Computed values

Task: estimate the r²SCAN+U result for Mn5V4O12 (C2/c, #15) (remark: the magnetic order is undecided).
Answer: maximum local magnetic moment 4.10 μ_B, magnetic polarization J 0.00 T and E(lowest non-FM order) − E(FM) -15.5 meV per magnetic atom

Q: What does r2SCAN meta-GGA give for Ag2ZnO4 (Fd-3m, #227)?
A: The maximum local magnetic moment is 0.74 μ_B, the magnetic polarization J is 0.53 T, the absolute value of the spin polarization at EF is 57 % and the E(lowest non-FM order) − E(FM) is 7.2 meV per magnetic atom.

Q: What does r2SCAN meta-GGA give for Fe3Pt8Al (P2/m, #10)?
A: The maximum local magnetic moment is 3.59 μ_B, the magnetic polarization J is 0.00 T, the absolute value of the spin polarization at EF is 0.00 % and the E(lowest non-FM order) − E(FM) is -114 meV per magnetic atom.

Task: estimate the r2SCAN meta-GGA result for Sr3WCr2MnCu2 (P-3m1, #164).
Answer: maximum local magnetic moment 3.67 μ_B, magnetic polarization J 0.00 T and absolute value of the spin polarization at EF 0.00 %

Q: What does r2SCAN meta-GGA give for Sc2Zr2Co2In5 (Pbam, #55)?
A: The maximum local magnetic moment is 1.23 μ_B, the magnetic polarization J is 0.00 T, the absolute value of the spin polarization at EF is 0.00 % and the E(lowest non-FM order) − E(FM) is -58 meV per magnetic atom.

Q: What does r2SCAN meta-GGA give for FeCoAl2 (Imma, #74)?
A: The maximum local magnetic moment is 2.33 μ_B, the magnetic polarization J is 0.00 T, the absolute value of the spin polarization at EF is 0.00 % and the E(lowest non-FM order) − E(FM) is -24.5 meV per magnetic atom.

Task: estimate the r2SCAN meta-GGA result for BaCoO2 (I-42d, #122).
Answer: maximum local magnetic moment 2.33 μ_B, magnetic polarization J 0.00 T and E(lowest non-FM order) − E(FM) -29 meV per magnetic atom

Task: estimate the r2SCAN meta-GGA result for Hf2Mn4AuGa2C3 (Cmcm, #63).
Answer: maximum local magnetic moment 2.57 μ_B, magnetic polarization J 0.00 T, absolute value of the spin polarization at EF 0.00 % and E(lowest non-FM order) − E(FM) -28 meV per magnetic atom

Q: What does HSE06+D3 give for ScNbF7 (P21, #4) (remark: the magnetic order is undecided)?
A: The maximum local magnetic moment is 0.53 μ_B, the magnetic polarization J is 0.10 T and the E(lowest non-FM order) − E(FM) is 0.0 meV per magnetic atom.

Q: What does r2SCAN meta-GGA give for Y6Fe3Ni (Cm, #8)?
A: The maximum local magnetic moment is 2.51 μ_B, the magnetic polarization J is 0.00 T, the absolute value of the spin polarization at EF is 0.00 % and the E(lowest non-FM order) − E(FM) is -15 meV per magnetic atom.

Task: estimate the r²SCAN+U result for ScTiO3 (R-3, #148).
Answer: maximum local magnetic moment 0.67 μ_B, magnetic polarization J 0.00 T and E(lowest non-FM order) − E(FM) -1 meV per magnetic atom

Task: estimate the r2SCAN meta-GGA result for Mn2Fe5Al (P4/mmm).
Answer: maximum local magnetic moment 3.71 μ_B, magnetic polarization J 1.30 T and absolute value of the spin polarization at EF 61 %